[HSE06] O4SnTi (I-4m2, tetragonal): calculated band gap = 4.00 eV
[r2SCAN] Mn2Fe3Al3 (Immm): elastic stiffness constant C11 = 187 GPa, elastic stiffness constant C12 = 88.7 GPa, elastic stiffness constant C13 = 69.0 GPa, elastic stiffness constant C22 = 133 GPa, elastic stiffness constant C23 = 135 GPa, elastic stiffness constant C33 = 157 GPa